formula; space group; functional; result
V2MnRh3 intermetallic; Cmmm; r²SCAN; unit-cell volume (12 atoms) 163.4 Å³
alpha-quartz germania; -; PET-OMat-S+D3(BJ) (machine-learned potential); unit-cell volume (Z = 3) 123.4 Å³